Simulation summary

Formula, Functional, Remark, Separation work [J/m²]
Fm-3m ZrN(100) on R-3m Bi2Te3(0001), r2SCAN+rVV10, this method failed a lab check: work of separation, 0.94